First-principles data

cubic aluminium nitride (#216), at 9 GPa by DD-PBE0 => calculated energy band gap 5.1 eV; vs experiment: AlN (zincblende, F-43m) at ambient pressure: band gap = 5.34 eV
MgZn4S5 (#156) by HSE06 => calculated Eg^dir 3.45 eV, calculated Eg (with SOC) 3.43 eV
YInCl6 (#12) by PBEsol0 (remark: doubtful: it includes the strain energy of another functional's geometry) => energy relative to the C2 ordering -4.867 meV atom⁻¹
BaRuFeSe6 (#149) by GGA-PBEsol => mass per unit volume 5.740 g cm⁻³, average nearest-neighbor distance ⟨dNN⟩ 2.486 Å, a-axis lattice constant 6.614 Å, unit-cell parameter c 5.865 Å, average distance from the Se site to its 2 nearest neighbors 2.394 Å